Compound	Symmetry	System	measured	Method	Remark	Result
orthorhombic U2CoC2H	Immm, No. 71	-	-	r2SCAN	-	states at Fermi level with spin-orbit coupling 0.97 per eV per atom
Cs2KCeBr6	Fm-3m	-	-	r2SCAN+U	-	distance to the next valence band of its spin 1.61 eV; distance to the valence top of the other spin 1.62 eV
Al2(CN2)3	R-3c	interstitial N, in equilibrium with the phases into which the crystal would decompose	-	r2SCAN with HSE06 band edges	-	formation energy with Fermi level in mid gap 4.14 eV
tetragonal Pd5CdP	P4/mmm, No. 123	-	-	r2SCAN	-	permittivity at 633 nm (ε1) -4.8; permittivity at 633 nm (ε2) 22
tetragonal HfTiAg	P4/nmm, No. 129	-	-	r2SCAN+SOC	-	volume 18.7 Å³/atom
rhombohedral Y6TeO12	R-3, No. 148	p-type conduction	-	HSE06 + SOC	-	Seebeck coefficient at 600 K (doping 1e+18 per cm³) 825 μV/K; Seebeck coefficient at 600 K (doping 1e+19 per cm³) 627 μV/K; Seebeck coefficient at 600 K (doping 1e+20 per cm³) 429 μV/K; Seebeck coefficient at 600 K (doping 1e+21 per cm³) 230 μV/K
platinum(111) on a Bi2GeTe4(0001) substrate	-	-	-	r2SCAN+rVV10 with HSE06 band edges	this method failed a lab check: a barrier's change between two metals on one substrate	hole barrier 0.525 eV
hexagonal Mg3Y3AgCuZn	P-6, No. 174	neutral antisite Mg on the Y sublattice, 27-atom cell, chemical potentials of the pure elements	-	r2SCAN	-	defect formation energy 0.74 eV
rhombohedral Sr2Ag12Al5	R-3m, No. 166	(02-21)-oriented surface	-	r2SCAN	-	surface energy 1.00 J/m2
SbSeI	Pnma	at 300 K	-	r2SCAN+rVV10	-	lattice thermal conductivity within one 100 nm grain (a) 0.39 W/(m K); lattice thermal conductivity within one 100 nm grain (b) 2.4 W/(m K); lattice thermal conductivity within one 100 nm grain (c) 0.45 W/(m K)
monoclinic manganese(II) metaphosphate	C2/c, No. 15	-	-	r2SCAN+U	-	largest atomic moment 4.21 μB; magnetisation 0.00 T; lead of parallel spins over the best other order -2.4 meV per magnetic atom
akimotoite (MgSiO3)	R-3	Li on Mg's site	-	r2SCAN with HSE06 band edges	further charges may be stable	transition level above valence band (0/-1) 1.67 eV; transition level below conduction band (0/-1) 6.46 eV
orthorhombic BaNd2CoO5	Immm, No. 71	-	-	r2SCAN+U	-	electrons per atom (filled shells, O 2p) 5.0; band centre from the valence band top (filled shells, O 2p) -2.56 eV
tetragonal MgRuTeO6	P4_2nm, No. 102	-	-	r2SCAN	-	energy above hull 0.0 meV/atom; cohesive energy 4.62 eV/atom; density 5.95 g/cm³; formation energy with spin-orbit coupling -1.574 eV/atom
α-quartz silicon(IV) oxide	-	Be_i diffusion, doubly positive	-	CCSD(T) embedded in RPA+	this method missed its lab check	migration barrier (along [0 0 1]) 0.50 eV
monoclinic lead fluoride sulfate	C2/c, No. 15	-	refractive index = 1.872 (grandreefite, single crystal, at 589 nm, least principal value)	r2SCAN shifted to the HSE06 gap + SOC	-	refractive index at long wavelengths 1.91; electronic permittivity 3.64; refractive index at 589 nm 1.95; birefringence at long wavelengths 0.021; birefringence at 589 nm 0.023; Abbe number 30
tetragonal Ba5Ge2Sb	I4/mcm, No. 140	-	-	r2SCAN	-	bulk modulus 28 GPa
double-layer Ti2PTe2	-	-	-	r2SCAN+rVV10	this method failed a lab check: work of separation	work of separation 0.361 J/m²
AlP	Fd-3	-	AlP (sphalerite, F-43m): band gap = 2.5 eV (298 K)	DD-RSH-CAM	-	computed band gap 3.22 eV
ScHf4C3N2	R-3m	-	-	r2SCAN	-	mean Bader basin volume (Sc) 8.9 Å³; mean Bader basin volume (Hf) 11.0 Å³; mean Bader basin volume (C) 13.6 Å³; mean Bader basin volume (N) 13.7 Å³
trigonal Lu3BiSb2	P-3m1, No. 164	-	-	r2SCAN	-	density 9.45 g/cm³; energy above competing phases 1 meV/atom; cohesive energy 4.50 eV/atom; states at Fermi level 0.11 per eV per atom
monoclinic CaCuMgF6	C2/c, No. 15	-	-	r2SCAN+U	-	other spins edge below the valence band top 0.55 eV; other spins edge above the conduction band bottom 2.98 eV
monoclinic hafnium trisulphide	P2_1/m, No. 11	Cl incorporated on the S sublattice, at (0.74, 0.25, 0.45), Wyckoff 2e, for the growth condition that minimizes the defect's E_f	-	r2SCAN+rVV10 with HSE06 band edges	further charges may be stable	formation energy with Fermi level at valence band top (charge +1) -0.24 eV; formation energy with Fermi level at valence band top (charge 0) 1.63 eV
orthorhombic CsLuBeSe3	Cmcm, No. 63	-	-	HSE06	-	computed band gap 2.96 eV